Calculated properties

r2SCAN meta-GGA predicts that IrCuBi2O8 (Cmmm) has a mean on site force constant (Bi) of 292 N/m, a mean on site force constant (Cu) of 159 N/m, a mean on site force constant (Ir) of 560 N/m and a mean on site force constant (O) of 167 N/m.

r²SCAN+U gives Li2VO(SO4)2 (I4cm) a mean on site force constant (Li) of 67 N/m, a mean on site force constant (V) of 542 N/m, a mean on site force constant (S) of 1269 N/m and a mean on site force constant (O) of 374 N/m.

r²SCAN+rVV10 gives Ba4Se3S (R-3m) a mean on site force constant (Ba) of 69 N/m, a mean on site force constant (Se) of 60 N/m and a mean on site force constant (S) of 56 N/m.

r²SCAN+U gives YCrTeO6 (P-31c) a mean on site force constant (Y) of 181 N/m, a mean on site force constant (Cr) of 402 N/m, a mean on site force constant (Te) of 754 N/m and a mean on site force constant (O) of 238 N/m.

r²SCAN+rVV10 gives vacancy-ordered double perovskite cesium hexachlorotechnetate (Fm-3m) a mean on site force constant (Cs) of 31 N/m, a mean on site force constant (Tc) of 293 N/m and a mean on site force constant (Cl) of 80 N/m.

r2SCAN meta-GGA predicts that Ca2SiB2O7 (P-421m) has a mean on site force constant (Ca) of 157 N/m, a mean on site force constant (Si) of 715 N/m, a mean on site force constant (B) of 455 N/m and a mean on site force constant (O) of 338 N/m.

r²SCAN+U gives magnesium ferrite (Cmcm) a mean on site force constant (Mg) of 118 N/m, a mean on site force constant (Fe) of 250 N/m and a mean on site force constant (O) of 189 N/m.

r2SCAN meta-GGA predicts that Pd3S2 (R32) has a mean on site force constant (Pd) of 130 N/m and a mean on site force constant (S) of 119 N/m.

r²SCAN+U predicts that Mn2Sr3O6 (I4/mmm) has a mean on site force constant (Sr) of 124 N/m, a mean on site force constant (Mn) of 320 N/m and a mean on site force constant (O) of 156 N/m.

r2SCAN meta-GGA gives Pt3Ba2O8 (R-3m) a mean on site force constant (Ba) of 124 N/m, a mean on site force constant (Pt) of 616 N/m and a mean on site force constant (O) of 220 N/m.

r2SCAN meta-GGA gives CuBSe2 (C2/m) a mean on site force constant (Cu) of 93 N/m, a mean on site force constant (B) of 258 N/m and a mean on site force constant (Se) of 142 N/m.

r2SCAN meta-GGA predicts that half-Heusler CoTiAs has a mean on site force constant (Ti) of 200 N/m, a mean on site force constant (Co) of 211 N/m and a mean on site force constant (As) of 206 N/m.

r²SCAN+U predicts that spinel tricobalt tetraoxide has a mean on site force constant (Co) of 410 N/m and a mean on site force constant (O) of 287 N/m.

r²SCAN+rVV10 predicts that Bi2Ba2O2Se3 (C2/m) has a mean on site force constant (Ba) of 91 N/m, a mean on site force constant (Bi) of 149 N/m, a mean on site force constant (O) of 134 N/m and a mean on site force constant (Se) of 64 N/m.

r²SCAN+rVV10 predicts that ZnFrI3 (Cmc21) has a mean on site force constant (Fr) of 17 N/m, a mean on site force constant (Zn) of 89 N/m and a mean on site force constant (I) of 54 N/m.

r²SCAN+U gives CeMn(AsO4)2 (I-4m2) a mean on site force constant (Ce) of 290 N/m, a mean on site force constant (Mn) of 77 N/m, a mean on site force constant (As) of 753 N/m and a mean on site force constant (O) of 243 N/m.

r2SCAN meta-GGA predicts that wolframite indium tantalate (P2/c) has a mean on site force constant (In) of 253 N/m, a mean on site force constant (Ta) of 531 N/m and a mean on site force constant (O) of 233 N/m.

r²SCAN+U gives MnSrSeO6 (P312) a mean on site force constant (Sr) of 106 N/m, a mean on site force constant (Mn) of 515 N/m, a mean on site force constant (Se) of 641 N/m and a mean on site force constant (O) of 252 N/m.

r2SCAN meta-GGA gives Pt2BaS4 (P21/m) a mean on site force constant (Ba) of 45 N/m, a mean on site force constant (Pt) of 244 N/m and a mean on site force constant (S) of 181 N/m.

r²SCAN+U predicts that BaCaCrF7 (P2/c) has a mean on site force constant (Ba) of 90 N/m, a mean on site force constant (Ca) of 141 N/m, a mean on site force constant (Cr) of 487 N/m and a mean on site force constant (F) of 115 N/m.

r2SCAN meta-GGA gives Zr5Pt3 (P63/mcm) a mean on site force constant (Zr) of 116 N/m and a mean on site force constant (Pt) of 89 N/m.

r2SCAN meta-GGA gives AcHS (P63/mmc) a mean on site force constant (Ac) of 145 N/m, a mean on site force constant (H) of 54 N/m and a mean on site force constant (S) of 84 N/m.

r2SCAN meta-GGA gives SrBiO3 (R3) a mean on site force constant (Sr) of 120 N/m, a mean on site force constant (Bi) of 303 N/m and a mean on site force constant (O) of 131 N/m.

r2SCAN meta-GGA predicts that bismuth trioxide (P-421c) has a mean on site force constant (Bi) of 224 N/m and a mean on site force constant (O) of 143 N/m.